With r²SCAN+rVV10, we obtain for Bi2ZnO4 [C2/m, #12] an energy above hull of 84 meV/atom, a cohesive energy of 3.95 eV/atom, a density of 8.77 g/cm³ and a formation energy with spin-orbit coupling of -1.236 eV/atom.

Calculations on the (11-20) surface of LaYBiTe [R3m] (4.5 Å film) with r2SCAN meta-GGA yield a density of states within about 0.2 eV of the Fermi level of 0.715 states/eV per atom.

With OFR2, we obtain for Nb2InO6 [C2/m, #12] (under 16 GPa) a density of states within about 0.2 eV of the Fermi level of 0.590 states/eV per atom.

With r2SCAN meta-GGA, we obtain for PaIrAl [P-62m, #189] an absorption of a small sphere in water (400 to 700 nm) of 11 μm²/μm³ and an absorption of a small sphere in water (700 to 1350 nm) of 4.5 μm²/μm³.

Calculations on Ag2PbF4 [I41/amd] with r2SCAN meta-GGA yield a nearest neighbours (Ag–F) of 2.42 Å and a nearest neighbours (Pb–F) of 2.47 Å.

With r2SCAN meta-GGA, we obtain for RbCuC2 [P42/mmc, #131] (remark: doubtful) a hole mass (harmonic mean over directions) of 1.078 m_e.

With r2SCAN meta-GGA, we obtain for Sc2Co5SnB2 [P4/mbm, #127] a sizes of spin moments (with spin-orbit coupling, Co) of 0.56 μB and a net spin moment (with spin-orbit coupling) of 0.64 μB per formula unit.

Calculations on ZnInGaTe2S2 [C2, #5] with r²SCAN+rVV10 yield a field gradient Vzz (Te) of -28.5 ×10²¹ V/m², a field gradient's asymmetry (Te) of 0.49, a field gradient Vzz (S) of -10.2 ×10²¹ V/m², a field gradient's asymmetry (S) of 0.31, a quadrupole coupling size (S) of 17.1 MHz and a highest NQR line (S) of 8.70 MHz.

With r2SCAN meta-GGA, we obtain for Sc5MnIr6 [Immm, #71] a field gradient Vzz (Mn) of 0.16 ×10²¹ V/m², a quadrupole coupling size (Mn) of 1.30 MHz and a highest NQR line (Mn) of 0.376 MHz.

Calculations on Cs2Ca2TeO6 [C2/m, #12] with r2SCAN meta-GGA yield a bulk modulus of 62 GPa.

With HSE06 hybrid DFT, we obtain for Sn3Ge7Pb2 [Cm] a theoretical band gap of 0.00 eV.

With PBEsol+DMFT, we obtain for Ca3PdGa3Ge2 [P-62m] (+1% biaxial strain in the (0001) plane) a largest lasting moment of a d shell in the paramagnet of 0.010 μB, a largest instantaneous moment of a d shell of 0.690 μB and a mass enhancement of the quasiparticles of 1.002.

With DFT (PBEsol), we obtain for HfTe4 [P4/mcc, #124] a volume of 30.0 Å³ per atom.

With r2SCAN meta-GGA, we obtain for Cd substituting for In (Cd_{In}) (site 4 of 5) in In5GaP2Sb4 [Pmm2, #25] (1 out of 10) (remark: doubtful) a net spin moment of the cell of 0.112 μB and a largest spin moment on one atom of 0.027 μB.

Calculations on BaMoO3 [P63/mmc, #194] (double counting: following, bands: r2scan, kelvin: 600) with r²SCAN+DMFT at 600 K yield a magnetic ions' share of the states at the poorer edge of the gap by DMFT, taken as 0 if there is no gap or a wide band sets it of 0.00 %.

With r2SCAN meta-GGA, we obtain for MnFe6Al5 [Cmmm] an electrons per atom (filled shells, Mn 3d) of 5.7, a band centre from the Fermi level (filled shells, Mn 3d) of -2.55 eV, an electrons per atom (filled shells, Fe 3d) of 6.9, a band centre from the Fermi level (filled shells, Fe 3d) of -2.48 eV, an electrons per atom (filled shells, Al 3p) of 2.5 and a band centre from the Fermi level (filled shells, Al 3p) of -3.94 eV.

Calculations on Sc substituting for Ti (next to 8 Ru) in Ti3Nb2Ru6Al [Pmm2] (1 in 6) with r2SCAN meta-GGA yield a lattice constant a of 3.108 Å, a lattice constant b of 6.175 Å, a lattice constant c of 9.280 Å, a mean distance from the doped site to its 8 nearest neighbours of 2.710 Å and a change in volume per atom of 1.021 %.

With HSE06 with spin–orbit coupling, we obtain for holes in PbTaF7 [P21/m, #11] a Seebeck coefficient at 300 K (doping 1e+18 per cm³) of 675 μV/K, a Seebeck coefficient at 300 K (doping 1e+19 per cm³) of 477 μV/K, a Seebeck coefficient at 300 K (doping 1e+20 per cm³) of 280 μV/K and a Seebeck coefficient at 300 K (doping 1e+21 per cm³) of 98 μV/K.

With HSE06 hybrid DFT, we obtain for Eu substituting for Si (Eu_{Si}) in melt-quenched amorphous SiO2 (remark: this method missed its lab check; a learned potential made the glass; HSE06 spreads holes too much in silica; often inside a band) a standard deviation over sites of the vertical level above valence band (charge -1 to -2) of 0.30 eV.

Calculations on Ba2Co2Ge2N [P-1, #2] with r2SCAN meta-GGA yield a quadrupole coupling size (Co) of 55.3 MHz, a highest NQR line (Co) of 11.6 MHz, a field gradient Vzz (Ge) of -8.92 ×10²¹ V/m², a field gradient's asymmetry (Ge) of 0.70, a quadrupole coupling size (Ge) of 42.3 MHz and a highest NQR line (Ge) of 6.76 MHz.

Calculations on Gd2VO4(AsO4) [I-4m2, #119] (calculated at 600 K) with r2SCAN meta-GGA yield a median free path (heat carriers) of 21 nm, a median speed (heat carriers) of 3.0 km/s and a median lifetime (heat carriers) of 6.1 ps.

With HSE06 hybrid DFT, we obtain for Sr2YZrO6 [P21/c, #14] a theoretical gap of one spin of 6.34 eV.

With r²SCAN+rVV10 shifted to the HSE06 gap, we obtain for LiGa4I5 [I4, #79] a theoretical onset above band gap of 0.03 eV, an onset of direct absorption at 10 per μm of 2.78 eV, a direct absorption at 589 nm of 0.00 per μm and an efficiency of an ideal solar cell 0.5 μm thick by direct absorption of 16.6 %.

With DFT-LDA, we obtain for substitutional Ir (Ir_{Au}) in face-centered cubic gold (1 out of 27) (remark: doubtful) a density of states within about 0.4 eV of the Fermi level of 0.316 states/eV per atom.